| Compound | Space group | Case | Functional | Remark | Result |
|---|---|---|---|---|---|
| BaN$_{10}$Si$_{7}$ | Pc | vacancy on the nitrogen sublattice, site 2a at 0.22 0.16 0.34 | r2SCAN with HSE06 band edges | further charges may be stable | E(+3/+2) - E$_{VBM}$ 0.51 eV; E$_{CBM}$ - E(+3/+2) 4.77 eV; E(+2/+1) - E$_{VBM}$ 0.52 eV; E$_{CBM}$ - E(+2/+1) 4.76 eV; E(+1/0) - E$_{VBM}$ 3.18 eV; E$_{CBM}$ - E(+1/0) 2.10 eV |
| C$_{16}$H$_{6}$O$_{8}$Pb$_{2}$ | C2/m | chlorine-on-oxygen substitution, site 8j at 0.2 0.19 0.79 | HSE06 | - | E(+1/0) - E$_{VBM}$ 2.26 eV; E$_{CBM}$ - E(+1/0) 0.99 eV |
| tetragonal BiClO | - | oxygen-on-chlorine antisite | HSE06 | further charges may be stable | E(+3/+2) - E$_{VBM}$ 0.03 eV; E$_{CBM}$ - E(+3/+2) 3.55 eV; E(+2/+1) - E$_{VBM}$ 0.50 eV; E$_{CBM}$ - E(+2/+1) 3.08 eV; E(+1/-1) - E$_{VBM}$ 1.11 eV; E$_{CBM}$ - E(+1/-1) 2.48 eV |
| CaGa2S4 | Fddd | S on Ga's site, site 32h at 0.12 0.26 0.75 | HSE06 | further charges may be stable | E(-1/-3) - E$_{VBM}$ 2.55 eV; E$_{CBM}$ - E(-1/-3) 1.40 eV |
| B-O$_{5}$Ta$_{2}$ | - | vacancy on the oxygen sublattice, site 8f at 0.11 0.45 0.97 | HSE06 | further charges may be stable | E(+2/+1) - E$_{VBM}$ 4.00 eV; E$_{CBM}$ - E(+2/+1) 0.70 eV; E(+1/0) - E$_{VBM}$ 4.34 eV; E$_{CBM}$ - E(+1/0) 0.36 eV |
| AlO$_{3}$Sc perovskite | Pnma | aluminum-on-scandium antisite | r2SCAN with HSE06 band edges | further charges may be stable | E(+1/0) - E$_{VBM}$ 0.71 eV; E$_{CBM}$ - E(+1/0) 5.86 eV |
| wurtzite CdS | P6$_{3}$mc | yttrium-on-cadmium substitution | r2SCAN+rVV10 with HSE06 band edges | further charges may be stable | E(+1/0) - E$_{VBM}$ 2.20 eV; E$_{CBM}$ - E(+1/0) 0.03 eV |
| O$_{6}$PdSr$_{3}$Zn | R-3c | nitrogen-on-oxygen substitution | DD-RSH-CAM | further charges may be stable | E(+2/0) - E$_{VBM}$ 1.85 eV; E$_{CBM}$ - E(+2/0) 3.47 eV; E(0/-1) - E$_{VBM}$ 3.16 eV; E$_{CBM}$ - E(0/-1) 2.17 eV |
| K$_{2}$O$_{5}$Si$_{2}$ | Cc | boron-on-silicon substitution, site 4a at 0.34 0.48 0.64 | r2SCAN with HSE06 band edges | - | E(+1/0) - E$_{VBM}$ 0.34 eV; E$_{CBM}$ - E(+1/0) 5.83 eV; E(0/-1) - E$_{VBM}$ 2.19 eV; E$_{CBM}$ - E(0/-1) 3.98 eV |
| BiO$_{4}$Te | C2 | vacancy on the tellurium sublattice | HSE06 | further charges may be stable | E(+2/+1) - E$_{VBM}$ 0.50 eV; E$_{CBM}$ - E(+2/+1) 3.24 eV; E(+1/0) - E$_{VBM}$ 1.32 eV; E$_{CBM}$ - E(+1/0) 2.42 eV; E(0/-1) - E$_{VBM}$ 1.33 eV; E$_{CBM}$ - E(0/-1) 2.42 eV |
| Cu$_{2}$GeHgSe$_{2}$Te$_{2}$ | C2 | fluorine-on-tellurium substitution | r2SCAN+rVV10 with HSE06 band edges | - | E(+1/0) - E$_{VBM}$ 0.42 eV; E$_{CBM}$ - E(+1/0) 0.00 eV |
| a-Ti$_{0.3333}$O$_{0.6667}$ | - | niobium-on-titanium substitution, mean over sites | r²SCAN | the same calculation in HSE06 failed its lab check; a learned potential made the glass | E(+1/0) - E$_{VBM}$ 2.88 eV; E(0/-1) - E$_{VBM}$ 2.93 eV; E(+1/-1) - E$_{VBM}$ 2.91 eV |